CdLiAgSiS4 (I-4, No. 82) by hybrid DFT (HSE06) → unit cell volume 342.9 Å³, number of atoms in the cell 16, volume per atom 21.43 Å³
PoO2 (Fm-3m) by DFT (r2SCAN) → cell volume V 162.1 Å³, number of formula units Z 4
ZrHf3Se8 (P-3m1, No. 164) by PET-OMat-S+D3(BJ) (machine-learned potential) → cell volume V 291.5 Å³, number of formula units Z 1
Be2CdTe3 (Cc, No. 9) by hybrid DFT (HSE06) → unit cell volume (24 atoms) 624.2 Å³, volume per atom 26.01 Å³
TiRuNi2Ge2 (P4mm) by HSE12s → conventional cell volume 79.09 Å³, number of atoms in the cell 6, volume per atom 13.18 Å³
Ni2CuIn5 (Imm2) by DFT (r2SCAN) → unit cell volume 315.0 Å³, number of atoms in the cell 16
SnHfO4 (P21/m, No. 11) by DFT (PBEsol) → cell volume (Z = 2) 138.3 Å³
Ba3Br2F4 (I4/mmm, No. 139) by DFT (r2SCAN) → cell volume (18 atoms) 424.3 Å³
AlW (I41/amd, No. 141) by PET-OMAD-S (machine-learned potential) → cell volume V 120.2 Å³, number of atoms in the cell 8, volume per atom 15.03 Å³
Al3RuNi (Cmcm, No. 63) by r2SCAN+rVV10 → conventional cell volume (20 atoms) 260.3 Å³
lutetium oxyselenide (P-3m1, No. 164) by DFT (PBEsol) → volume of the conventional unit cell (Z = 1) 79.40 Å³
SnSc2ZnN4 (I-4, No. 82) by MACE-MPA-0 (machine-learned potential) → unit-cell volume 229.1 Å³, number of formula units Z 2
Sc6Pt4AlGa (C2/m) by DFT (PBEsol) → conventional cell volume 440.8 Å³, number of atoms in the cell 24
lithium auride (I41/amd, No. 141) by PET-OMat-S (machine-learned potential) → volume of the unit cell 131.9 Å³, number of formula units Z 4
MoAu2Pd2Te5 (P-1, No. 2) by r2SCAN+rVV10 → volume of the unit cell 938.4 Å³, number of atoms in the cell 40
phosphorus(V) sulfide (Cc, No. 9) by r2SCAN+rVV10 → conventional cell volume (Z = 4) 1654 Å³, volume per atom 29.54 Å³